First-principles data

Pb2ZrTiO6 in R3m, Ru on Ti's site by hybrid DFT (HSE06) → (1+/2+) double donor level above the valence band 0.09 eV, (1+/2+) double donor level below the conduction band 3.81 eV, (0/1+) donor level above the valence band 1.49 eV, (0/1+) donor level below the conduction band 2.41 eV, (1−/0) acceptor level above the valence band 2.06 eV, (1−/0) acceptor level below the conduction band 1.84 eV
Tl2LaP2S7 in C2/m, monoclinic by r2SCAN+rVV10 → ΔE_f -0.93 eV atom⁻¹
LaY5Cu4 in P4/m, tetragonal, (130) face by DFT (r2SCAN) → work function φ 3.12 eV
strontium hafnate (SrHfO3) in R-3, rhombohedral by MS0 → ΔE_f -3.52 eV atom⁻¹ [experimental value: SrHfO3 (monoclinic): formation enthalpy -1827 kJ/mol]
K3RbCdP2 in R3m, rhombohedral by PET-OMat-S (machine-learned potential) → ΔE_f -0.35 eV atom⁻¹
CaTi2O5 in Cmcm, orthorhombic by r2SCAN shifted to the HSE06 gap → long-wavelength limit of the optical refractive index n_∞ 1.86, optical dielectric constant 3.45, refractive index n (λ = 589 nm) 1.89, Δn(λ → ∞) 0.177, birefringence at 589 nm 0.183, Abbe's number 34
Y2OS2 in P21/c, Cr on Y's site, site 4e at 0.36 0.55 0.25 by r2SCAN with HSE06 band edges (remark: further charges may be stable) → no-phonon line energy for electron trapping by the defect in charge state 0 1.94 eV, structural relaxation energy after a defect of charge 0 captures an electron 0.80 eV, average vibrational quantum for electron capture by a centre of charge 0 31 meV, lower bound on the Huang–Rhys factor S for electron capture in charge state 0 25.7, classical ΔE_b for nonradiative electron capture at charge 0 0.41 eV, vertical emission energy for radiative electron capture by the 0 state 1.14 eV
NpPuO6 in P-1, triclinic by r2SCAN+rVV10 → conduction-band density-of-states effective mass 9.5 mₑ, conduction-band effective DOS at 300 K 7.4e+20 cm^-3, ΔE to next CB (same spin) 0.29 eV, m_h* 10 mₑ, m_dh* 11 mₑ, valence band effective density of states N_v at 300 K 8.5e+20 cm^-3
BaAs2F8 in C2/m, monoclinic, valence-band holes by HSE06+SOC → maximum S²σ/τ at 300 K 11 ×10¹⁰ W/(m K² s), maximum S²σ/τ at 600 K 15 ×10¹⁰ W/(m K² s), maximum S²σ/τ at 900 K 16 ×10¹⁰ W/(m K² s)
tau-manganese aluminum in P4/mmm, tetragonal, biaxially strained by -2.4% in the (110) plane, cell otherwise fixed by hybrid DFT (HSE06) → magnetization M 1.81 μ_B/atom
GaBr2I in P-1, triclinic, at 6 GPa by HSE06+D3 → lowest Γ-point phonon frequency excluding acoustic modes (imaginary reported as negative) 45.59 cm⁻¹
hexagonal boron nitride, interstitial germanium (Ge(i)) diffusion, q=0, unpaired electrons: 2 by DFT (r2SCAN) → energy barrier for migration within the (0 0 1) plane 0.05 eV
Rb2KAlF6 in P-3m1, trigonal by hybrid DFT (HSE06) → ΔE_f -3.24 eV atom⁻¹
CsHIF7 in P-1, triclinic by DFT (r2SCAN) → average Bader volume per Cs atom 35.8 Å^3, average Bader volume per H atom 0.9 Å^3, average Bader volume per I atom 12.3 Å^3, average Bader volume per F atom 16.5 Å^3
melt-quenched amorphous Ge36Si15Sb18Se31 (at.%) by r2SCAN+rVV10 (remark: a learned potential made the glass; its conductivities tend to be high) → Cahill-Watson-Pohl minimum thermal conductivity at T = 300 K 0.41 W/m·K, glass-limit thermal conductivity from Cahill's formula for T ≫ Θ_D 0.42 W/m·K, longitudinal speed of sound 3.17 km/s, transverse elastic wave velocity 1.83 km/s
FrRbBr2 in R-3m by r2SCAN+rVV10 → average Bader volume per Fr atom 45.8 Å^3, average Bader volume per Rb atom 30.1 Å^3, average Bader volume per Br atom 48.6 Å^3